First-principles data

Formula  Symmetry  Case  Method  Remark  Result
Sr₂TaNbF₁₄  Pm  ε_biax = -0.75% in the (001) plane  PET-OMAD-S+D3(BJ) (machine-learned potential)  -  strain energy E_s 0.461 meV atom⁻¹; mean in-plane stress σ_∥ (positive = tensile) -0.792 GPa
MgCd₃Zn₂S₆  P3m1  ε_biax = -3% in the (11-20) plane, all other strains zero  HSE06  doubtful: two programs disagree under PBEsol  strain energy E_s 21.18 meV atom⁻¹
Mg2Zn4Se5Te  Cm  +2% biaxial strain in the (100) plane, other dimensions held  PET-OMAD-S (machine-learned potential)  -  strain energy E_s 7.329 meV atom⁻¹; mean in-plane stress σ_∥ (positive = tensile) 2.286 GPa
LiCu₃  Pm-3m  sheared by +3.6% between the [110] and [001] axes  rev-vdW-DF2  -  strain energy E_s 2.700 meV atom⁻¹; shear stress τ 2.109 GPa
magnesium sesquicarbide  C2/m  +3.6% axial strain in the [001] direction  r2SCAN+D4  -  strain energy E_s 3.506 meV atom⁻¹; longitudinal stress in uniaxial tension (+) or compression (−) 2.950 GPa
half-Heusler TiPtGe  F-43m  ε_biax = -1.5% in the (110) plane  TPSS  -  strain energy E_s 7.220 meV atom⁻¹; mean in-plane stress σ_∥ (positive = tensile) -4.235 GPa
zincblende magnesium telluride  -  -1% axial strain in the [110] direction  AM05  -  strain energy E_s 0.376 meV atom⁻¹; longitudinal stress in uniaxial tension (+) or compression (−) -0.348 GPa
10H-silicon carbide  P3m1  +1% axial strain in the [0001] direction  GFN1-xTB (tight binding)  -  strain energy E_s 1.477 meV atom⁻¹; longitudinal stress in uniaxial tension (+) or compression (−) 4.175 GPa
MgPbSnTe₃  P3m1  uniaxial strain ∥ [0001]: +3%, transverse dimensions constant  PET-OMat-S (machine-learned potential)  -  strain energy E_s 5.081 meV atom⁻¹; longitudinal stress in uniaxial tension (+) or compression (−) 1.662 GPa
Ti2WIn  P4/mmm  +2% uniaxial strain along [110]  PET-OMat-S (machine-learned potential)  -  strain energy E_s 4.243 meV atom⁻¹; longitudinal stress in uniaxial tension (+) or compression (−) 3.819 GPa
ErZrCo₂  Fm-3m  ε_biax = -1.5% in the (110) plane  MACE-MPA-0 (machine-learned potential)  -  strain energy E_s 4.019 meV atom⁻¹; mean in-plane stress σ_∥ (positive = tensile) -2.568 GPa
1T-vanadium diselenide  P-3m1  +1% axial strain in the [0001] direction  LDA  doubtful  strain energy E_s 0.030 meV atom⁻¹; longitudinal stress in uniaxial tension (+) or compression (−) 0.343 GPa
LiInSSe  I2₁2₁2₁  uniaxial strain ∥ [100]: +3%, transverse dimensions constant  PET-MAD-S 1.6 (machine-learned potential)  -  strain energy E_s 3.259 meV atom⁻¹; longitudinal stress in uniaxial tension (+) or compression (−) 1.405 GPa
CrFe5Al2  I4/mmm  +2.4% uniaxial strain along [001], other dimensions held  LDA  -  strain energy E_s 5.783 meV atom⁻¹; longitudinal stress in uniaxial tension (+) or compression (−) 7.156 GPa
Sr₃Al₂As₃P  C2  +2.4% axial strain in the [100] direction  PET-OMat-S (machine-learned potential)  -  strain energy E_s 3.221 meV atom⁻¹; longitudinal stress in uniaxial tension (+) or compression (−) 1.567 GPa
HfMoGe  Pnma  +1.5% axial strain in the [010] direction  SevenNet-l3i5 (machine-learned potential)  -  strain energy E_s 0.748 meV atom⁻¹; longitudinal stress in uniaxial tension (+) or compression (−) 0.894 GPa